DFT results

PBEsol+DMFT gives LaTiNiAs2 in I-4m2 a Sommerfeld coefficient γ of 13.220 mJ/(mol K²).
DFT (r2SCAN) gives Sc6GaAs2 in No. 189 an energy above the convex hull of 21 meV atom⁻¹, an atomisation energy per atom of 4.55 eV atom⁻¹, an electronic DOS g(E_F) of 0.52 per eV per atom, a Sommerfeld parameter γ from the bare DOS at E_F of 11.07 mJ/(mol K²) and a theoretical density of 4.37 g cm⁻³.
PBEsol+DMFT gives ZrNbFe in Pmmn (2 + 2 superlattice) a Sommerfeld coefficient γ of 12.462 mJ/(mol K²).
PBEsol+DMFT gives ordered Hf0.5Ti0.5Au in No. 99 a Sommerfeld coefficient γ of 2.664 mJ/(mol K²).
DFT (r2SCAN) gives LaAuOSe in Cmme a vib. entropy (50 K) of 24.8 J/(mol K), a vib. entropy (100 K) of 59.6 J/(mol K), a vib. entropy (200 K) of 111.6 J/(mol K), a vib. entropy (298 K) of 146.8 J/(mol K), a vib. entropy (600 K) of 213.6 J/(mol K) and a vib. entropy (1000 K) of 264.0 J/(mol K).
PBEsol+DMFT predicts that MgTiZnGa in No. 47 has a Sommerfeld coefficient γ of 5.480 mJ/(mol K²).
DFT (r2SCAN) predicts that Ni6ZnGa5 in No. 65 has an energy above the convex hull of 29 meV atom⁻¹, an atomisation energy per atom of 3.99 eV atom⁻¹, an electronic DOS g(E_F) of 0.44 per eV per atom, a Sommerfeld parameter γ from the bare DOS at E_F of 12.5 mJ/(mol K²) and a theoretical density of 8.93 g cm⁻³.
DFT (r2SCAN) predicts that amorphous Fe70B25Nb5 (remark: a learned potential made the glass) has a vibrational contribution to the entropy at 300 K of 2.85 k_B per atom and an E_ZPE of 51.9 meV atom⁻¹.
a learned potential, harmonic, on a structure that the potential relaxed and DFT didn't predicts that GeN2S2O8F6 in No. 2 has a MLIP ratio of the top to the bottom of the first phonon gap (1 if gapless) of 1.09, a zero-point energy from a machine-learned potential of 88.2 meV atom⁻¹ and a vibrational contribution to the entropy at T = 298 K (ML potential) of 443 J/(mol K).
In experiments on YAl2 (Fd-3m), the Sommerfeld coefficient is 5.46 mJ/(mol K²) and the density is 3.933 g/cm³ (X-ray density). DFT (r2SCAN) gives YAl2 in P63/mmc an energy above the convex hull of 16 meV atom⁻¹, an atomisation energy per atom of 4.33 eV atom⁻¹, an electronic DOS g(E_F) of 0.60 per eV per atom, a Sommerfeld parameter γ from the bare DOS at E_F of 4.20 mJ/(mol K²) and a theoretical density of 3.91 g cm⁻³.
PBEsol+DMFT gives CoAl4 in No. 166 a Sommerfeld coefficient γ of 13.020 mJ/(mol K²).
DFT (r2SCAN) gives KCuSe in No. 194 a heat capacity at constant volume (50 K) of 30.9 J/(mol K), a heat capacity at constant volume (100 K) of 56.4 J/(mol K), a heat capacity at constant volume (200 K) of 69.3 J/(mol K), a heat capacity at constant volume (298 K) of 72.3 J/(mol K), a heat capacity at constant volume (600 K) of 74.1 J/(mol K) and a heat capacity at constant volume (1000 K) of 74.7 J/(mol K).
In experiments on KB6 (Pm-3m), the density is 2.28 g/cm³ (cubic, theoretical density). DFT (r2SCAN) predicts that KB6 in No. 221 has an energy above the convex hull of 0.0 meV atom⁻¹, an atomisation energy per atom of 5.51 eV atom⁻¹, an electronic DOS g(E_F) of 0.17 per eV per atom, a Sommerfeld parameter γ from the bare DOS at E_F of 2.80 mJ/(mol K²) and a theoretical density of 2.31 g cm⁻³.
r2SCAN+rVV10 gives BaGa2As in No. 8 an energy above the convex hull of 98 meV atom⁻¹, an atomisation energy per atom of 3.54 eV atom⁻¹, an electronic DOS g(E_F) of 0.07 per eV per atom, a Sommerfeld parameter γ from the bare DOS at E_F of 0.68 mJ/(mol K²) and a theoretical density of 5.81 g cm⁻³.
DFT (r2SCAN) predicts that Zn4BeS5 in I-4m2 has a vib. entropy (50 K) of 23 J/(mol K), a vib. entropy (100 K) of 77 J/(mol K), a vib. entropy (200 K) of 182 J/(mol K), a vib. entropy (298 K) of 263 J/(mol K), a vib. entropy (600 K) of 425 J/(mol K) and a vib. entropy (1000 K) of 550 J/(mol K).
DFT (r2SCAN) predicts that HfMn6Si6 in No. 191 has an energy above the convex hull of 3 meV atom⁻¹, an atomisation energy per atom of 4.56 eV atom⁻¹, an electronic DOS g(E_F) of 0.21 per eV per atom, a Sommerfeld parameter γ from the bare DOS at E_F of 6.6 mJ/(mol K²), a theoretical density of 6.71 g cm⁻³ and a formation energy E_f calculated with spin–orbit coupling (SOC) of -0.430 eV atom⁻¹.